Calculated properties

SrCuScTe3 (Cmcm) by r²SCAN with spin–orbit coupling => r²SCAN energy gap with spin-orbit interaction 0.29 eV
LaYbSeS₂ (Cmc2₁) by r2SCAN => calculated density 6.120 g/cm3, average nearest-neighbor distance 2.722 Å, cell length a 3.996 Å, lattice constant b 12.89 Å, length of lattice vector c 9.590 Å, S–neighbour distance averaged over the 2 closest atoms 2.664 Å
CsNaSeF₆ (P312), under biaxial strain of -1% in the (0001) plane by PET-MAD-S 1.6 (machine-learned potential) => E_strained − E_unstrained 0.506 meV atom⁻¹, mean in-plane stress σ_∥ (positive = tensile) -0.406 GPa
ordered Cd₀.₂Zn₀.₈O (I-4m2), cadmium vacancy (V_Cd), under the most favorable growth conditions for the defect by r²SCAN with HSE06 band edges (remark: further charges may be stable) => charge-state +2 formation energy (E_F at the VB maximum) 3.08 eV, charge-state 0 formation energy (E_F at the VB maximum) 3.99 eV, charge-state -1 formation energy (E_F at the VB maximum) 4.78 eV, charge-state -2 formation energy (E_F at the VB maximum) 5.89 eV